Compound; Symmetry; Functional; Result
CoRh2Ir; I-4m2; r2SCAN meta-GGA; "energy above the convex hull 28 meV/atom; cohesive energy E_c 5.68 eV per atom; N(E_F) 0.75 per eV per atom; unrenormalised electronic heat capacity coefficient 7.04 mJ/(mol K²); theoretical density 14.24 g/cm^3; formation energy per atom including spin-orbit coupling -0.005 eV per atom"
Ca2Rh3ZnAs4; P-4m2; r2SCAN meta-GGA; "energy above the convex hull 128 meV/atom; cohesive energy E_c 4.09 eV per atom; N(E_F) 0.51 per eV per atom; unrenormalised electronic heat capacity coefficient 11.9 mJ/(mol K²); theoretical density 6.83 g/cm^3"
NiNTe; Immm; r²SCAN+rVV10; "energy above the convex hull 117 meV/atom; cohesive energy E_c 4.11 eV per atom; N(E_F) 0.71 per eV per atom; unrenormalised electronic heat capacity coefficient 5.01 mJ/(mol K²); theoretical density 5.30 g/cm^3; formation energy per atom including spin-orbit coupling -0.034 eV per atom"
La6AlTe5; C2/m; r²SCAN+rVV10; "energy above the convex hull 6 meV/atom; cohesive energy E_c 5.08 eV per atom; N(E_F) 0.50 per eV per atom; unrenormalised electronic heat capacity coefficient 14.0 mJ/(mol K²); theoretical density 6.13 g/cm^3; formation energy per atom including spin-orbit coupling -1.602 eV per atom"